With r2SCAN+rVV10 with HSE06 band edges, we obtain for a missing hydrogen atom (VH) in lithium borohydride monoammoniate (Li(NH3)BH4) (space group Pnma) (4c site (0.26, 0.25, 0.95), in equilibrium with the host's decomposition products) an energy of formation for net charge +1 with the electron chemical potential at the VBM of -2.65 eV, an energy of formation for net charge 0 with the electron chemical potential at the VBM of 1.83 eV and an energy of formation for net charge -1 with the electron chemical potential at the VBM of 7.63 eV.

With HSE06+D3, we obtain for TeCl3 (space group Cm) a lowest Γ-point phonon frequency excluding acoustic modes (imaginary reported as negative) of 26.13 cm^-1.

Calculations on AuNb4Ta4 (space group I4/mmm) with r2SCAN yield a ρλ product along the least favorable axis of 13.2 ×10⁻¹⁶ Ω m².

Calculations on GaNi4Mg3 (space group I4/mmm) with r2SCAN yield an optical absorption per unit volume of a small spherical particle in water between 400 and 700 nm of 24 μm²/μm³ and an optical absorption per unit volume of a small spherical particle in water between 700 and 1350 nm of 6.1 μm²/μm³.

Calculations on hexagonal perovskite Nb4Ba5O15 with an optimally tuned hybrid (PBE-based) yield a tuned short-range exact-exchange admixture of 23.2 % and a spread of the Wannier function used for tuning of 1.47 Å².

With PET-OMat-S (machine-learned potential), we obtain for Zr3TaCN3 (space group Pmm2) (remark: without LO-TO splitting) a highest-frequency Γ mode without LO–TO splitting of 602 cm^-1.

With r2SCAN with HSE06 band edges, we obtain for a manganese-on-molybdenum substitution (MnMo) in aluminum molybdate (Al2Mo3O12) (space group Pbcn) (8d: 0.15, 0.1, 0.38) a ZPL position for hole capture by a center of charge -1 of 3.00 eV, a d_FC (hole capture, initial charge state -1) of 0.80 eV, a mean phonon energy of the q → q + 1 hole-capture transition with q = -1 of 92 meV, a lower bound on the Huang–Rhys factor S for hole capture in charge state -1 of 8.7, a classical activation energy for non-radiative capture of a hole by the defect with charge -1 of 1.51 eV and a peak photon energy emitted if hole capture by the -1 charge state is radiative of 2.20 eV.

Calculations on a magnesium-on-aluminum substitution (MgAl) in AlYSr2Te5 (space group Cmc21) (in the growth limit that most favours this defect) with r2SCAN+rVV10 with HSE06 band edges yield a ΔH_f (E_F = E_VBM + E_g/2) of 0.12 eV.

Calculations on Sn2GaTi5 (space group I4/mcm) with r2SCAN yield a density of states at the Fermi level of 0.91 per eV per atom.

Calculations on the (100) surface of BaHo2PdO5 (space group P4/mbm) (ending in Ho over 2 O) with r2SCAN (remark: 4f levels left out) yield an empty surface state depth below E_C of 0.31 eV and a mean in-plane tensile surface stress of 0.2 N/m.

Calculations on TaCu3TeSe3 (space group R3m) with r2SCAN yield an elastic stiffness constant C11 of 66.0 GPa, an elastic stiffness constant C12 of 18.8 GPa, an elastic stiffness constant C13 of 24.7 GPa, an elastic stiffness constant C33 of 68.8 GPa, an elastic stiffness constant C44 of 27.8 GPa and an elastic stiffness constant C14 of 2.6 GPa.

With r2SCAN, we obtain for NaMnP (space group P4/nmm) a magnitude of the Mn quadrupole coupling constant of 20.4 MHz, a highest nuclear quadrupole resonance frequency of manganese of 6.12 MHz, a V_zz at the P nucleus of -0.81 ×10²¹ V/m² and a η of the EFG at P of 0.00.

With r2SCAN+U shifted to the HSE06 gap, we obtain for Ti2Mn2LaSr3O12 (space group R-3m) a computed offset of the absorption onset above the band gap of 0.04 eV, a photon energy at which the direct absorption coefficient reaches 10 μm⁻¹ of 1.99 eV and an ideal PCE at 0.5 μm absorber thickness (direct transitions only) of 16.3 %.

With r2SCAN, we obtain for PaSbH2 (space group R-3m) a computed minimum vertical band gap in the presence of SOC of 0.43 eV.

Calculations on Cr3SbP6O24 (space group P1) with r2SCAN+U yield a V_zz at the Sb nucleus of 1.44 ×10²¹ V/m², a η of the EFG at Sb of 0.97, a magnitude of the Sb quadrupole coupling constant of 19.0 MHz and a highest nuclear quadrupole resonance frequency of antimony of 5.04 MHz.

Calculations on chromium oxyhydroxide (CrO(OH)) (space group Pmn21) (absolute temperature 600 K) with r2SCAN+U yield an a-axis lattice thermal conductivity of a single 100 nm grain of 17 W/mK, a lattice thermal conductivity κ_L of an individual 100 nm crystallite along the b axis of 11 W/mK and a c-axis lattice thermal conductivity of a single 100 nm grain of 13 W/mK.

With PBEsol, we obtain for InAlSb2 (space group P3m1) a ΔH_f of -0.07 eV per atom.

With r2SCAN, we obtain for NiMgY3 (space group P21/m) a plasma energy ħω_p of 1.62 eV, a root mean square (RMS) electron velocity on the Fermi surface of 2.08 ×10⁵ m/s, a product of resistivity and mean free path of 43.1 ×10⁻¹⁶ Ω m², a smallest intraband plasma frequency of 1.22 eV, a maximum plasma frequency of 1.94 eV and a resistivity × MFP along the best axis of 34.1 ×10⁻¹⁶ Ω m².

Calculations on YNiSO7H3 (space group Pnma) with r2SCAN+U yield a distance to the convex hull of 0.0 meV atom⁻¹ and a density of 3.76 g/cc.

With PBEsol, we obtain for Pd3CoTi8 (space group P4/mmm) a ΔH_f of -0.42 eV per atom.

Calculations on calcium scandate (CaSc2O4) (space group Fd-3m) with r2SCAN yield a η of the EFG at O of 0.00, a magnitude of the O quadrupole coupling constant of 1.12 MHz and a highest nuclear quadrupole resonance frequency of oxygen of 0.336 MHz.

With r2SCAN, we obtain for Pd2BaGe (space group Cmcm) an imaginary dielectric function ε_2 (interband only) at 0.5 eV of 31, an imaginary dielectric function ε_2 (interband only) at 0.75 eV of 19, an imaginary dielectric function ε_2 (interband only) at 1 eV of 20, an imaginary dielectric function ε_2 (interband only) at 1.25 eV of 20, an imaginary dielectric function ε_2 (interband only) at 1.5 eV of 13 and an imaginary dielectric function ε_2 (interband only) at 2 eV of 11.

With r2SCAN, we obtain for Al3Ir (space group P63/mmc) a mean coefficient of linear thermal expansion at 100 K of 4.5 10⁻⁶/K, a mean coefficient of linear thermal expansion at 200 K of 7.4 10⁻⁶/K, a mean coefficient of linear thermal expansion at 300 K of 8.5 10⁻⁶/K, a mean coefficient of linear thermal expansion at 400 K of 9.0 10⁻⁶/K, a mean coefficient of linear thermal expansion at 500 K of 9.2 10⁻⁶/K and a mean coefficient of linear thermal expansion at 700 K of 9.4 10⁻⁶/K.

Calculations on electron self-trapping in tellurium dioxide (TeO2) (space group Fdd2) with r2SCAN yield a self-trapping energy of 0.81 eV, an energy level below the conduction band minimum of 2.61 eV, a lattice distortion energy of 1.80 eV and a barrier height for site-to-site hopping of 0.50 eV.